Simulation summary

Formula & Symmetry & Case & Theory & WF [eV] \\
\hline
Co₂Ga₂Ge (cobalt gallium germanide) & P-3m1, no. 164 & (10-10) surface plane, film 3.4 angstroms in thickness & WC & 4.54 \\